DFT results

hexagonal lanthanum oxide, H–N defect pair (H_i–N_O) by r²SCAN (remark: N_O–H_i(+5) may not be converged; N_O(+4) may not be converged) => Eb for (N_O-H_i)⁵⁺ from N_O⁴⁺ + H_i¹⁺ (> 0 is attractive) -0.37 eV
carbon (C) in Fd-3m, S–N defect pair (S_C–N_C) by HSE (remark: N_C–S_C(-1) has rearranged away from the named sites) => Eb for n-type limit, EF = Ec (> 0 is attractive) 3.06 eV
gallium nitride (GaN), Be–Fe defect pair (Be_i–Fe_Ga) by HSE => Eb for (Fe_Ga-Be_i)²⁺ from Fe_Ga⁰ + Be_i²⁺ (> 0 is attractive) 0.19 eV, Eb for (Fe_Ga-Be_i)¹⁺ from Fe_Ga¹⁻ + Be_i²⁺ (> 0 is attractive) 1.73 eV, Eb for (Fe_Ga-Be_i)⁰ from Fe_Ga¹⁻ + Be_i²⁺ + e⁻ (> 0 is attractive) 1.83 eV
zinc-blende AlAs in F-43m, Si on Al's site next to interstitial H by HSE => Eb for (Si_Al-H_i)²⁺ from Si_Al¹⁺ + H_i¹⁺ (> 0 is attractive) -0.35 eV, Eb for (Si_Al-H_i)⁰ from Si_Al¹⁺ + H_i¹⁻ (> 0 is attractive) 0.68 eV